| Compound | Symmetry | Theory | Result |
|---|---|---|---|
| Sn<sub>3</sub>S<sub>5</sub>Se | Cm | PET-MAD-S 1.6+D3(BJ) (machine-learned potential) | conventional cell volume (Z = 2) 421.6 Å³ |
| Al<sub>4</sub>HgNiMn<sub>2</sub> | Pmmm | GGA-PBE | conventional cell volume 114.8 Å³; number of atoms in the cell 8 |
| MoPt3Cu2 | P4/mmm | PET-MAD-S 1.6 (machine-learned potential) | conventional cell volume 84.53 Å³; number of atoms in the cell 6; volume per atom 14.09 Å³ |
| HfMn3CuZn | R3m | PET-OMat-S (machine-learned potential) | conventional cell volume (hexagonal axes) 238.4 Å³; number of formula units Z 3 |
| Sn5STe4 | I4/mmm | PET-OMAD-S (machine-learned potential) | conventional cell volume 590.9 Å³; number of formula units Z 2 |
| Cu<sub>2</sub>Ca<sub>3</sub>NaO<sub>6</sub> | Cm | r2SCAN+rVV10 | conventional cell volume 289.4 Å³; number of formula units Z 2 |
| CaNiSi2O6 | C2/c | MACE-MPA-0 (machine-learned potential) | conventional cell volume (40 atoms) 454.7 Å³; volume per atom 11.37 Å³ |
| Tc2RuPd | P63/mmc | r²SCAN | conventional cell volume (8 atoms) 113.1 Å³ |
| ordered Cs<sub>0.5</sub>Rb<sub>0.5</sub>LiHgTe<sub>2</sub> | Cmm2 | GGA-PBEsol | conventional cell volume 682.5 Å³; number of atoms in the cell 20 |
| MoGaO<sub>4</sub>F | P4/nmm | DFT-LDA | conventional cell volume 179.2 Å³; number of atoms in the cell 14; volume per atom 12.80 Å³ |
| ordered PbGe<sub>2.5</sub>Si<sub>2.5</sub> | P3m1 | GGA-PBEsol | conventional cell volume (12 atoms) 289.3 Å³; volume per atom 24.11 Å³ |
| NdPt3B | P4mm | r²SCAN | conventional cell volume (5 atoms) 82.00 Å³ |